DFT results

We ran r2SCAN + SOC on TiNiGe (Pnma) (remark: The undoped crystal's own electrons and holes change the coefficient by 10 μV/K or more up to 10²¹ per cm³ at 300 K, up to 10²¹ at 600 K and up to 10²¹ at 900 K, and the second set's often at heavier doping and lower temperature too. Those values, of which some even have their sign reversed, hang on the overlap, and on giving electrons and holes the same relaxation time. HSE06 gives these bands no gap) and found that its undoped Seebeck coefficient with scattering by density of states (300 K) is -24 μV/K, its undoped Seebeck coefficient with scattering by density of states (600 K) is -25 μV/K and its undoped Seebeck coefficient with scattering by density of states (900 K) is -23 μV/K.
We ran r2SCAN + SOC on BaCaMgAsP (Cmc2₁) (remark: The undoped crystal's own electrons and holes change the coefficient by 10 μV/K or more up to 10¹⁸ per cm³ at 900 K, and the second set's often at heavier doping and lower temperature too. Those values hang on the gap, and on giving electrons and holes the same relaxation time. r2SCAN usually makes a gap too narrow. HSE06 gives these bands a gap of 1.29 eV) and found that its undoped Seebeck coefficient with scattering by density of states (600 K) is -458 μV/K and its undoped Seebeck coefficient with scattering by density of states (900 K) is -359 μV/K.
When AuNb(PO₄)₂ (C2/m) is calculated with r2SCAN + SOC (remark: The undoped crystal's own electrons and holes change the coefficient by 10 μV/K or more up to 10¹⁹ per cm³ at 900 K, and the second set's often at heavier doping and lower temperature too. Those values hang on the gap, and on giving electrons and holes the same relaxation time. r2SCAN usually makes a gap too narrow. HSE06 gives these bands a gap of 2.25 eV; The holes are so heavy that they may hop rather than move in bands, which the calculation assumes), the undoped Seebeck coefficient with scattering by density of states (900 K) is -796 μV/K.
When ThRhSb (F-43m) is calculated with HSE06 + SOC, the undoped Seebeck coefficient with scattering by density of states (600 K) is 283 μV/K and the undoped Seebeck coefficient with scattering by density of states (900 K) is 51 μV/K.